Simulation summary

With PET-OMAD-S (machine-learned potential), we obtain for the lanthanum ruthenium arsenide LaRu2As2 (I4/mmm) a unit-cell volume of 183.1 Å³ and a number of formula units Z of 2.

Calculations on CdPbPAs (I212121) with PET-OMAD-S (machine-learned potential) yield a unit-cell volume of 446.4 Å³ and a number of formula units Z of 4.

With DFT-r2SCAN, we obtain for the strontium calcium sulfide SrCa5S6 (C2/m) a unit-cell volume of 572.5 Å³, a number of atoms in the cell of 24 and a volume per atom of 23.86 Å³.

With DFT (LDA), we obtain for LaY2Cu intermetallic (P4/mmm) (remark: doubtful: it relaxed to a cell whose proportions differ from the given one's by over 8%) a unit-cell volume (Z = 1) of 100.6 Å³ and a volume per atom of 25.14 Å³.

With DFT-PBEsol, we obtain for Mn2IrCu intermetallic (C2/m) a unit-cell volume of 98.83 Å³, a number of atoms in the cell of 8 and a volume per atom of 12.35 Å³.

Calculations on Ti3PtS4Se2Te2 (P1) with HSE06+D3(BJ) yield a unit-cell volume of 242.3 Å³ and a number of formula units Z of 1.

Calculations on ZB GaAs with r2SCAN+rVV10 yield a unit-cell volume (Z = 4) of 180.0 Å³.

With SevenNet-0+D3(BJ) (machine-learned potential), we obtain for HfZrO4 (I41/a) a unit-cell volume (24 atoms) of 270.2 Å³.

With DFT-r2SCAN, we obtain for the lutetium cobalt carbide LuCoC2 (Amm2) a unit-cell volume of 90.16 Å³, a number of formula units Z of 2 and a volume per atom of 11.27 Å³.

With r2SCAN+U, we obtain for the cadmium nickel technetium oxide CdNiTcO4 (Imma) a unit-cell volume (28 atoms) of 340.2 Å³ and a volume per atom of 12.15 Å³.

With DFT-PBEsol, we obtain for Sc2Ti11Mo8Pt3B24 (Pmmm) a unit-cell volume (Z = 1) of 492.5 Å³.

With DFT-PBEsol, we obtain for Nb3Fe2Au intermetallic (P4/mmm) a unit-cell volume of 89.19 Å³ and a number of formula units Z of 1.